DFT results

formula  space group  functional  resistivity ρ at 300 K [μΩ·cm]  measured
alpha-hafnium  -  DFT-r2SCAN  27.3  resistivity 35.1 μΩ cm (hcp, 293 K)
HfVWC2  R3m  DFT-PBEsol  20.2  -